- AlAs (110)/InN (11-20): r2SCAN+rVV10 ideal work of separation 1.49 J m⁻², shortest interatomic distance across the interface 1.85 Å, interface dipole potential 0.62 eV
- a-Ni56Y36Si8: DFT (r2SCAN) (remark: a learned potential made the glass; this method failed its lab check) total thermal conductivity at 100 K 1.74 W m-1 K-1, total thermal conductivity at 150 K 2.45 W m-1 K-1, total thermal conductivity at 200 K 3.12 W m-1 K-1, total thermal conductivity at 250 K 3.78 W m-1 K-1, total thermal conductivity at 400 K 5.76 W m-1 K-1, total thermal conductivity at 500 K 7.07 W m-1 K-1
- Fe5Mo in No. 216: r2SCAN + spin-orbit coupling orbital moment of Mo for a-axis magnetisation -0.020 μB
- Pt3Hf2Sc in No. 59: DFT (r2SCAN) worst-axis resistivity scaling figure of merit ρ_0 × λ 23.2 ×10⁻¹⁶ Ω m²
- RbTmS2 (10-14)/SnTe (111): r2SCAN+rVV10 ideal work of separation 0.37 J m⁻², shortest interatomic distance across the interface 2.75 Å, interface dipole potential -0.86 eV
- LuN (100)/AlInP2 (100) [zincblende (110)]: r2SCAN+rVV10 ideal work of separation 0.829 J m⁻², shortest interatomic distance across the interface 1.95 Å, interface dipole potential -2.09 eV
- LiMgSeI in R3m: DFT-PBEsol min. optical phonon freq. at Γ (imag. as negative) 37.50 cm⁻¹, ε_∞ (isotropic average) 4.060, κ_l,avg (300 K) 4.398 W m-1 K-1, in-plane (⊥ c) lattice thermal conductivity at 300 K 5.172 W m-1 K-1, c-axis lattice thermal conductivity at 300 K 2.848 W m-1 K-1, mean κ_lat of the monoisotopic crystal at T = 300 K 4.477 W m-1 K-1
- La2BiH2I in P-3m1: r2SCAN shifted to the HSE06 gap long-wavelength refractive index 3.10, ε_∞ 9.62, RI at 589 nm 3.67, Δn(λ → ∞) 0.012, 589 nm birefringence 0.263, direct-transition absorption onset at α = 1 × 10⁴ cm⁻¹ 1.62 eV